compound, symmetry, functional, result, expt.
HgBe₄Te₅, "I-4, tetragonal", HSE06, calculated minimum vertical gap between the valence and conduction bands 2.97 eV; calculated band gap in the presence of spin-orbit coupling 2.24 eV, -
B3 AlAs, -, B3LYP, calculated minimum vertical gap between the valence and conduction bands 2.94 eV, smallest direct gap = 3.02 eV (300 K)
NaEuVO₄, "Cmcm, orthorhombic", HSE06, calculated minimum vertical gap between the valence and conduction bands 1.11 eV, -
EuAg2GeSe4, I222, HSE06, calculated minimum vertical gap between the valence and conduction bands 0.64 eV, -
CsCdAl₃Sn₂Ge₆Te₄, "R-3m, rhombohedral", HSE06, calculated minimum vertical gap between the valence and conduction bands 0.94 eV, -
Cu₂HfSeS₂, "C2/m, monoclinic", HSE06, "calculated minimum vertical gap between the valence and conduction bands 1.80 eV; calculated band gap in the presence of spin-orbit coupling 1.48 eV; calculated direct gap E_g,dir with spin-orbit coupling included 1.76 eV", -
KPb₂BiSe₄, "R-3m, rhombohedral", r2SCAN, calculated minimum vertical gap between the valence and conduction bands 0.91 eV, -
B4 MgS, -, HSE06, calculated minimum vertical gap between the valence and conduction bands 4.53 eV, -
RaCoP₂O₇, "P-1, triclinic", HSE06, calculated minimum vertical gap between the valence and conduction bands 4.97 eV; calculated band gap in the presence of spin-orbit coupling 4.94 eV, -
NpBr₄F, "I4/m, tetragonal", HSE06, calculated minimum vertical gap between the valence and conduction bands 1.77 eV, -
Li₃Ru₂O₆, "C2/m, monoclinic", r2SCAN, calculated minimum vertical gap between the valence and conduction bands 0.28 eV, -
BaB₂O₄, "Pbcn, orthorhombic", HSE06, calculated minimum vertical gap between the valence and conduction bands 6.51 eV; calculated band gap in the presence of spin-orbit coupling 6.46 eV, "BaB2O4 (β, R3c): band gap = 6.24 eV (single crystal, 298 K, indirect, optical absorption edge)"
BaMn₂O₄, "P2₁/m, monoclinic", HSE06, calculated minimum vertical gap between the valence and conduction bands 3.06 eV, -
BaEuSn, "Pnma, orthorhombic", HSE06, calculated minimum vertical gap between the valence and conduction bands 0.28 eV, -
C₄H₄N₆S₄Zn, "P2₁2₁2₁, orthorhombic", HSE06, calculated minimum vertical gap between the valence and conduction bands 4.14 eV; calculated band gap in the presence of spin-orbit coupling 4.14 eV, -
BaCa₂Se₃, "P-3m1, trigonal", HSE06, "calculated minimum vertical gap between the valence and conduction bands 3.39 eV; calculated band gap in the presence of spin-orbit coupling 2.55 eV; calculated direct gap E_g,dir with spin-orbit coupling included 3.27 eV", -